First-principles data

According to DFT (r2SCAN), Ni3CaSi2 (space group P6/mmm) has a single-crystal elastic constant C11 of 205 GPa, a single-crystal elastic constant C12 of 77.8 GPa, a single-crystal elastic constant C13 of 109 GPa, a single-crystal elastic constant C33 of 312 GPa and a single-crystal elastic constant C44 of 94.6 GPa.

According to DFT (r2SCAN), Sb on top of Ge (111) has an interfacial energy of 0.35 J m-2.

According to DFT (r2SCAN), Au2Sr8P (space group P-1) has an Au 5d electron count per atom (filled states) of 9.9, an occupied Au 5d band centre relative to EF of -4.66 eV, a P 3p electron count per atom (filled states) of 5.1 and an occupied P 3p band centre relative to EF of -2.36 eV.

According to r2SCAN+rVV10, C10H30N4NiO6 (space group P-1) has an elastic shear modulus of 5.8 GPa, a Young's modulus of 15.3 GPa, a Poisson coefficient of 0.33, a ρ of 1.52 g/cm³, an inverse volume compressibility of 14.9 GPa and a Ranganathan–Ostoja-Starzewski anisotropy index of 2.6.

According to DFT (r2SCAN), Y5Zn2 (space group C2/c) has an electric field gradient Vzz at Zn of 4.32 ×10²¹ V/m², an electric field gradient asymmetry η at the zinc nucleus of 0.60, a magnitude of the Zn quadrupole coupling constant of 12.7 MHz and a highest NQR transition frequency for Zn of 3.60 MHz.

According to DFT (r2SCAN), Rh3Sr2Si (space group R-3m) has an imaginary part of the interband dielectric function at 0.5 eV of 26, an imaginary part of the interband dielectric function at 0.75 eV of 35, an imaginary part of the interband dielectric function at 1 eV of 30, an imaginary part of the interband dielectric function at 1.25 eV of 27, an imaginary part of the interband dielectric function at 1.5 eV of 26 and an imaginary part of the interband dielectric function at 2 eV of 21.

According to DFT (r2SCAN), the PtCo2Fe (100) surface (space group I-4m2) (film thickness 3.6 Å) has a surface energy γ of 2.3 J m-2.

According to DFT (r2SCAN), Fe5Ge2 (space group C2/m) (NM calculation) has an average DOS within approximately ±0.2 eV of the Fermi level of 1.190 states/eV per atom and an E − EFM (reference started ferromagnetic) of 736.3 meV per Fe atom.